| Crystal | Symmetry | Functional | Remark | Result |
|---|---|---|---|---|
| Pb2O3 | P6_3, No. 173 | r2SCAN | - | unit-cell volume 196.8 Å³; number of atoms in the cell 10; volume per atom 19.68 Å³ |
| CsKP3 | Fmmm, No. 69 | PET-MAD-S 1.6 (machine-learned potential) | - | unit-cell volume 1306 Å³; number of formula units Z 8 |
| LaSO | Cmce, No. 64 | r2SCAN | - | unit-cell volume 467.9 Å³; number of formula units Z 8 |
| BaSc11Zr4N16 | I4/mmm, No. 139 | r2SCAN | - | unit-cell volume (Z = 2) 775.0 Å³; volume per atom 12.11 Å³ |
| IrRhCdIn | F-43m | PET-OMat-S (machine-learned potential) | - | unit-cell volume (16 atoms) 271.6 Å³; volume per atom 16.97 Å³ |
| YHfO3F | P2_1/c, No. 14 | r2SCANh | - | unit-cell volume 305.5 Å³; number of formula units Z 4 |
| BaCrH8 | I-4m2 | r2SCAN | - | unit-cell volume (20 atoms) 202.8 Å³ |
| BaSr5ZrO8 | Immm | HSE06 | - | unit-cell volume (30 atoms) 539.1 Å³ |
| Ag3AuCu2Sn2 | Amm2, No. 38 | MACE-MPA-0 (machine-learned potential) | - | unit-cell volume (Z = 2) 287.3 Å³ |
| TaSiC2 | P3m1, No. 156 | PET-OMat-S (machine-learned potential) | - | unit-cell volume (8 atoms) 99.21 Å³; volume per atom 12.40 Å³ |
| ZnMg5Se4Te2 | P3m1, No. 156 | HSE06 | - | unit-cell volume 335.8 Å³; number of atoms in the cell 12 |
| ordered Sn0.5Ge0.25Si0.25 | Fmm2, No. 42 | GFN1-xTB (tight binding) | doubtful: it relaxed to a cell whose proportions differ from the given one's by over 8% | unit-cell volume 451.3 Å³; number of atoms in the cell 16; volume per atom 28.20 Å³ |